Simulation summary

| Crystal | Space group | Method | Result |
|---|---|---|---|
| AuIr₂S₄ | P2/m | r²SCAN | cell volume (7 atoms) 151.3 Å³ |
| IrNi3Si4 | Pm | LDA | cell volume V (8 atoms) 97.77 Å³; volume per atom 12.22 Å³ |